First-principles data

Calculations on ZnAlON (I41md) with r2SCANh, of the electrons alone, at long wavelengths yield a birefringence Δn of 0.048 and a refractive index of 2.135.
With r2SCAN+rVV10, we obtain for BaBr2P2Sr3 (#8) a m_e* of 0.47 mₑ.
With r²SCAN, we obtain for B2Co3Nb (#191) an absorption cross section per unit volume of a small sphere in water from 400 to 700 nm of 13 μm²/μm³ and an absorption cross section per unit volume of a small sphere in water from 700 to 1350 nm of 3.2 μm²/μm³.
Calculations on the (100) surface plane of Al4InSb5 (#82) (film thickness 9.8 Å) with HSE yield a theoretical bandgap of 0.9 eV.
Calculations on CuO8S2Sn (#2) with r²SCAN yield a shear modulus of 28.8 GPa, a modulus of elasticity of 74.8 GPa, a Poisson coefficient of 0.30, a mass per unit volume of 4.36 g/cm3, a bulk modulus of 53.9 GPa and an A_U of 1.3.
With HSE, we obtain for PdPt14Ru (#123) a DOS within ~0.4 eV of E_F of 1.106 states/eV per atom.
With r²SCAN, we obtain for Au2F8Zn (#14) an elastic tensor component C46 of 0.8 GPa.
With HSE, we obtain for Cl4Cs2I2Sn (#139) a ΔE_f of -1.4 eV/atom.
With r2SCAN+U, at the ground state's structure, we obtain for Cs2F2H4KY (#139) an estimated depth of the Ce³⁺ 5d level below the conduction band edge of 0.82 eV.
With r2SCAN and r2SCAN+rVV10, we obtain for MoTe6W2 (#187) an ordinary refractive index of 4.167 and a n_c of 2.608.
Calculations on CaCu (#63) with r²SCAN yield a volume per atom of 24 Å^3/atom.
In experiments on Al3Mn2 (phase not stated), the formation enthalpy is -15.3 kcal/mol (298 K). Calculations on Al3Mn2 (#2) with r²SCAN yield a ΔE_f of -0.3 eV/atom.
Calculations on CsH2I4Rb (#97) with vdW-DF3-opt2 (remark: without LO-TO splitting) yield a highest-frequency Γ mode without LO–TO splitting of 802 cm-1.
Calculations on NbV2W (#225) with r²SCAN yield a theoretical bandgap of 0.0 eV.
Calculations on n-type conduction in As3SbSi2Zn2 (#5) with r2SCAN with spin–orbit coupling yield a Seebeck coefficient S at T = 600 K and doping concentration 1e+18 cm⁻³ of -440 μV K⁻¹, a Seebeck coefficient S at T = 600 K and doping concentration 1e+19 cm⁻³ of -270 μV K⁻¹, a Seebeck coefficient S at T = 600 K and doping concentration 1e+20 cm⁻³ of -166 μV K⁻¹ and a Seebeck coefficient S at T = 600 K and doping concentration 1e+21 cm⁻³ of -86 μV K⁻¹.
Calculations on CNTiZr (#160) with GGA-PBEsol yield a volume per atom of 11 Å^3/atom.
Calculations on AuMg5Pt4 (#123) with r²SCAN yield a Re(ε) at 633 nm of -13 and an Im(ε) at 633 nm of 17.
Calculations on BaOSeZn (#156) with DFT-LDA (remark: doubtful) yield a harmonic mean of the directional hole effective masses of 0.863 mₑ.
Calculations on AlBN2 (R3m) (+1.6% uniaxial strain along [0001]) with r²SCAN yield a mean ε_trans of -0.235 %.
Calculations on SnTe5Y6 (#12) with r2SCAN+rVV10 yield a reflectance at 450 nm of 29 %, a reflectance at 550 nm of 30 %, a reflectance at 633 nm of 24 % and a reflectance at 650 nm of 23 %.
With r²SCAN, we obtain for Ge4La3Pt2 (#12) a mean imaginary part of the interband dielectric function from 800 to 2500 nm of 34.
With GGA-PBEsol, we obtain for CuGa2S2Sb (#119) a G_Hill of 30.09 GPa, a VRH-averaged elastic modulus E of 78.81 GPa, an elastic stiffness constant C11 of 117.5 GPa, an elastic stiffness constant C12 of 35.71 GPa, an elastic stiffness constant C13 of 55.96 GPa and an elastic stiffness constant C33 of 91.46 GPa.
With r2SCAN+rVV10, we obtain for Si0.73Zr0.12Ti0.09B0.06O1.97 glass (remark: a learned potential made the glass) a mean Born effective charge of boron of 2.33 e, a mean Born effective charge of oxygen of -1.77 e, a mean Born effective charge of silicon of 3.40 e, a mean Born effective charge of titanium of 3.77 e and a mean Born effective charge of zirconium of 4.32 e.
With GGA-PBEsol, we obtain for CuGa2Pd2Y (#164) a ΔE_f of -0.7 eV/atom.
With r2SCAN with spin–orbit coupling, we obtain for CaGe3S4 (#63) (remark: The undoped crystal's own electrons and holes change the coefficient by 10 μV/K or more up to 10¹⁸ per cm³ at 900 K, and the second set's often at heavier doping and lower temperature too. Those values hang on the gap, and on giving electrons and holes the same relaxation time. r2SCAN usually makes a gap too narrow. HSE06 gives these bands a gap of 1.10 eV) a relaxation-time-normalized electrical conductivity of the undoped crystal at 600 K of 0.0021 ×10¹⁸ per Ω m s and a relaxation-time-normalized electrical conductivity of the undoped crystal at 900 K of 0.050 ×10¹⁸ per Ω m s.
With r2SCAN+rVV10, we obtain for AuCePbTe3 (#11) a volume per atom of 31 Å^3/atom.
With r²SCAN, we obtain for SrPdAuSi2 (I-4m2) a ΔE_f of -0.6 eV/atom.
With r²SCAN, we obtain for Rh2RuY4 (#139) an absorption cross section per unit volume of a small sphere in water from 400 to 700 nm of 19 μm²/μm³ and an absorption cross section per unit volume of a small sphere in water from 700 to 1350 nm of 6.3 μm²/μm³.
Calculations on strontium dihydroxide (#62) with r²SCAN (remark: without LO-TO splitting) yield a highest-frequency Γ mode without LO–TO splitting of 3784 cm-1.
Calculations on Ba6Bi3O2 (#139) with r2SCAN+rVV10 yield a volume per atom of 36 Å^3/atom.
With r²SCAN, we obtain for GeHfNi2 (#194) a bare Drude plasma energy of 3.86 eV, a lowest bare plasma energy over all polarisations of 2.30 eV, a lowest plasmon energy of 15.63 eV, an α_s (opaque sample) of 50 %, a light transmittance τ_v of a 10 nm layer of 29 % and a hyperbolic window width of 0.11 eV.
With r²SCAN, we obtain for cubic antiperovskite Ba3OSn (ε = +3% along [001], all other strain components zero) an average distance from each atom to its closest neighbor of 2.975 Å, a shortest Ba nearest-neighbour distance of 2.732 Å and a maximum first-shell bond length around barium of 2.814 Å.